Task: estimate the HSE06 result for chalcopyrite GaCuTe$_{2}$ (+1% uniaxial deformation along [110]).
Answer: electron effective mass 0.10 m_0

Q: What does r2SCAN+U give for MnCoLa$_{2}$O$_{6}$ (space group P2$_{1}$/c)?
A: The electron effective mass is 1.40 m_0.

Q: What does r²SCAN give for NaAs$_{3}$O$_{4}$I$_{2}$ (space group Amm2) (P = 8 GPa)?
A: The electron effective mass is 0.34 m_0.

Q: What does HSE06 give for Ba3Sr2SnS6 (space group C2) (remark: doubtful)?
A: The electron effective mass is 0.46 m_0.

Q: What does r2SCAN+U give for CrFeMg$_{14}$O$_{16}$ (space group Pmmm)?
A: The electron effective mass is 32.00 m_0.

Q: What does r2SCAN+rVV10 give for PbO (space group Aem2)?
A: The electron effective mass is 0.32 m_0.

Q: What does LDA give for Pb3 S1 Se1 Te1 (space group C2/m, monoclinic) (remark: doubtful)?
A: The electron effective mass is 0.13 m_0.

Task: estimate the GGA-PBEsol result for rutile SnO2 (space group P42/mnm) (at 15 GPa).
Answer: electron effective mass 0.22 m_0
In experiments on SnO2 (P42/mnm) at ambient pressure, the electron mass is 0.3 m_e (density-of-states).

Task: estimate the r²SCAN result for NbInO$_{4}$ (space group C2/m).
Answer: electron effective mass 2.50 m_0

Q: What does r2SCAN+U give for CeTi2O5 (space group P-1)?
A: The electron effective mass is 4.30 m_0.

Task: estimate the HSE06 result for SrPtF6 (space group Fm-3m) (+3% biaxial strain in the (001) plane) (remark: doubtful).
Answer: electron effective mass 1.62 m_0

Task: estimate the r2SCAN+rVV10 result for NbOI$_{3}$ (space group C2).
Answer: electron effective mass 4.70 m_0

Q: What does r2SCAN+rVV10 give for AlNa$_{2}$KP$_{2}$ (space group Ibam)?
A: The electron effective mass is 0.30 m_0.

Task: estimate the r2SCAN+rVV10 result for VAgP$_{2}$Se$_{6}$ (space group P1).
Answer: electron effective mass 8.60 m_0

Q: What does r²SCAN give for SnAg$_{2}$EuS$_{4}$ (space group I222)?
A: The electron effective mass is 0.31 m_0.

Q: What does r2SCAN+rVV10 give for Tl2PmP2S7 (space group C2/m)?
A: The electron effective mass is 1.10 m_0.